Computed values

Cu3Ga3Te4Se2 (space group C2), Ga vacancy, site 4c at 0.21 0.99 0.47 by HSE06 hybrid DFT (remark: further charges may be stable) → transition level above valence band (-1/-2) 0.46 eV, transition level below conduction band (-1/-2) 0.85 eV, transition level above valence band (-2/-3) 0.74 eV, transition level below conduction band (-2/-3) 0.57 eV
monoclinic Sr₆Te₄SSe (space group No. 12) by r2SCAN meta-GGA → mean distance from S to its 6 nearest neighbours 3.147 Å, mean distance from Te to its 6 nearest neighbours 3.312 Å
monoclinic Ba₂Zn₂AsPO (space group No. 8) by r2SCAN meta-GGA → band gap's slope at 300 K (by vibrations at a fixed lattice) -0.20 meV/K, band gap's zero point shift (by vibrations at a fixed lattice) -84 meV, band gap's shift at 300 K (by vibrations at a fixed lattice) -117 meV
SiGe (space group F-43m), He migration by the interstitial mechanism, ordered zinc-blende, charge 0 by HSE06 hybrid DFT → migration barrier (in all three dimensions) 0.70 eV
tetragonal MoNi₂Cu (space group No. 123) by r2SCAN meta-GGA → volume 12.0 Å³ per atom
CuSbOSe (space group Aem2) by HSE06 hybrid DFT → calculated least direct gap 1.54 eV, calculated band gap with spin-orbit coupling 1.36 eV, calculated least direct gap with spin-orbit coupling 1.50 eV
orthorhombic Sr₂Ni₂Ir (space group No. 71) by r2SCAN meta-GGA → reflectance (450 nm) 48 %, reflectance (550 nm) 49 %, reflectance (633 nm) 51 %, reflectance (650 nm) 51 %
ReSi on Si(110), with segregated Pt by r2SCAN with HSE06 band edges (remark: this method failed its lab check) → electron barrier 0.71 eV, hole barrier 0.41 eV
tetragonal Hf₃Mn₂Rh (space group No. 123) by r2SCAN meta-GGA → states at the Fermi level per eV per atom of its element (Hf 5d) 0.22, states at the Fermi level per eV per atom of its element (Mn 3d) 1.17, states at the Fermi level per eV per atom of its element (Rh 4d) 0.39
cubic Ca₃CdN (space group No. 221) by r2SCAN shifted to the HSE06 gap → direct absorption at 589 nm 17 per μm, efficiency of an ideal solar cell 0.5 μm thick by direct absorption 12.5 %
orthorhombic RbY₂CuS₄ (space group No. 63), mobile electrons by r2SCAN+SOC → Seebeck coefficient at 300 K (doping 1e+18 per cm³) -482 μV/K, Seebeck coefficient at 300 K (doping 1e+19 per cm³) -287 μV/K, Seebeck coefficient at 300 K (doping 1e+20 per cm³) -118 μV/K, Seebeck coefficient at 300 K (doping 1e+21 per cm³) -26 μV/K
tetragonal ScCuGa₅ (space group No. 123) by r2SCAN meta-GGA → calculated band gap 0.00 eV
cubic SrWF₆ (space group No. 225) by r2SCAN meta-GGA → volume 20.9 Å³ per atom
orthorhombic AgAuSnSe₄ (space group No. 74) by r2SCAN+rVV10 → volume 24.6 Å³ per atom
monoclinic Rh₂SnSb (space group No. 11) by r2SCAN meta-GGA → electrons per atom (filled shells, Sb 5s) 1.6, band centre from the Fermi level (filled shells, Sb 5s) -10.14 eV, electrons per atom (filled shells, Sb 5p) 3.1, band centre from the Fermi level (filled shells, Sb 5p) -4.11 eV
orthorhombic YRhAl (space group No. 62) by r2SCAN meta-GGA → states at the Fermi level per eV per atom of its element (Y 4d) 0.52, states at the Fermi level per eV per atom of its element (Rh 4d) 0.28, states at the Fermi level per eV per atom of its element (Al 3p) 0.42
Ba₂AgSi, thin film exposing the (112̄0) face, ~9 Å thick, indexed on the ordered crystal's axes, outermost Ag replaced by Zn by r2SCAN meta-GGA → calculated band gap 0.00 eV
tetragonal MgGa₂SiAs₄ (space group No. 121), substitutional phosphorus impurity at the silicon site (PSi) by r2SCAN with HSE06 band edges → transition level above valence band (+1/0) 1.43 eV, transition level below conduction band (+1/0) 0.12 eV, transition level above valence band (0/-1) 1.46 eV, transition level below conduction band (0/-1) 0.10 eV
BiFeO₃ (112̄0) (R3c)/Ca₃WO₆ (010) (P2₁/c) by r2SCAN+rVV10 with HSE06 band edges → valence offset (film less substrate) 1.07 eV, conduction offset (film less substrate) -0.17 eV
orthorhombic Mg₂Pd₅Sb (space group No. 55) by r2SCAN meta-GGA → field gradient Vzz (Mg) 0.48 ×10²¹ V/m², field gradient's asymmetry (Mg) 0.87, quadrupole coupling size (Mg) 2.33 MHz, highest NQR line (Mg) 0.628 MHz, field gradient Vzz (Sb) 5.33 ×10²¹ V/m², field gradient's asymmetry (Sb) 0.02
tetragonal LiBaAgSiS₄ (space group No. 82) by r2SCAN meta-GGA → net magnetic moment 0.00 μB per atom
trigonal Sr₃Ga₃Ge₂SbO₁₄ (space group No. 150), +3% equibiaxial strain in (0001), other strain components zero by PBEsol+D3(BJ) → calculated band gap 2.89 eV
trigonal Sc₃SeBr₄Cl₃ (space group No. 156) by r2SCAN+rVV10 shifted to the HSE06 gap → onset of direct absorption at 1 per μm 3.69 eV, calculated onset above band gap 0.02 eV, onset of direct absorption at 10 per μm 3.83 eV, direct absorption at 589 nm 0.00 per μm, efficiency of an ideal solar cell 0.5 μm thick by direct absorption 0.6 %
monoclinic BiIn₂GaS₆ (space group No. 11) by r2SCAN+rVV10 and r2SCAN → strongest infrared line 139 cm-1, strongest infrared line's intensity 818 km/mol, total infrared intensity 4697 km/mol, highest polar longitudinal frequency 414 cm-1